[PBEsol] tetragonal B₂SbAs (space group No. 115): volume of the conventional unit cell (12 atoms) = 188.8 Å³